Q: What does CHGNet 0.3.0 (machine-learned potential) give for B1 La1 N1 Ni1 [P4/nmm]?
A: The unit cell volume is 104.4 Å³ and the number of atoms in the cell is 8.